DFT results

We ran r2SCAN+rVV10 with HSE06 band edges on an O(S) center in stibnite diantimony trisulfide (Pnma, no. 62) (4c (0.2, 0.25, 0.31)) (remark: further charges may be stable) and found that its (0/4+) defect level above the top of the valence band is 0.23 eV, its (0/4+) defect level below the bottom of the conduction band is 1.60 eV, its (2−/0) defect level above the top of the valence band is 1.59 eV and its (2−/0) defect level below the bottom of the conduction band is 0.24 eV.
When Mg3Cu8Ga (R3m, no. 160) is calculated with DFT-r2SCAN, the density of states at the Fermi energy is 0.42 per eV per atom.
We ran r2SCAN+rVV10 on Mn2TeSe3 (Pm, no. 6) and found that its absolute value of the spin moment μS at the Mn site (SOC included) is 3.43 μB, its absolute value of the spin moment μS at the Te site (SOC included) is 0.24 μB, its absolute value of the spin moment μS at the Se site (SOC included) is 0.16 μB and its net spin magnetisation including spin-orbit coupling is 6.19 μB per formula unit.
We ran DFT-r2SCAN on Mn5Pd6Au (Immm) and found that its mean Mn Bader volume is 11.3 Å3, its mean Pd Bader volume is 17.4 Å3 and its mean Au Bader volume is 18.7 Å3.